Sc2Ni3Pt3 [Pmmm]
functional: r2SCAN meta-GGA
μ0M: 0.13 T
spin polarization ratio at the Fermi level: -69 %

Rh5Pt6Cu [Immm]
functional: r2SCAN meta-GGA
μ0M: 0.32 T
spin polarization ratio at the Fermi level: 4 %

Ti4VIr5 [Pmmm]
functional: r2SCAN meta-GGA
μ0M: 0.030 T
spin polarization ratio at the Fermi level: -13 %

La2MgCo [P4/mmm]
functional: r2SCAN meta-GGA
μ0M: 0.11 T
spin polarization ratio at the Fermi level: 1 %

K3CeCu2Cl9 [C2/m]
functional: r2SCAN+rVV10
μ0M: 0.046 T
spin polarization ratio at the Fermi level: 36 %

Ra2PuSnO6 [Fm-3m]
functional: r2SCAN+U
μ0M: 0.29 T

MnAu6Sn [C2/m]
functional: r2SCAN meta-GGA
μ0M: 0.36 T
spin polarization ratio at the Fermi level: 1 %

Rb2NaNiF6 [I4/mmm]
functional: r2SCAN+U
μ0M: 0.081 T

TlIn2NpI6 [R3]
functional: r2SCAN+U
μ0M: 0.097 T

Rb4LiCd3F12 [Im-3m]
functional: r2SCAN meta-GGA
μ0M: 0.036 T
spin polarization ratio at the Fermi level: -95 %

Mn21Si2C6 [R3]
functional: r2SCAN meta-GGA
μ0M: 0.18 T
spin polarization ratio at the Fermi level: 7 %

Na2UHf2Se6 [C2/m]
functional: r2SCAN+rVV10
μ0M: 0.15 T
spin polarization ratio at the Fermi level: -4 %